DFT (PBEsol) predicts that CsBrF6 (R-3m) has a unit cell volume (hexagonal axes, Z = 3) of 462.5 Å³.
r2SCAN+D4 predicts that ZrH3(BH4) (P-43m) has a volume of the conventional unit cell (9 atoms) of 65.52 Å³.
r2SCAN meta-GGA gives Na6O6Os (#148) a cell volume (hexagonal axes, Z = 3) of 496.1 Å³ and a volume per atom of 12.72 Å³.
GFN1-xTB (tight binding) predicts that rutile ruthenium oxide has a unit-cell volume (Z = 2) of 63.32 Å³ and a volume per atom of 10.55 Å³.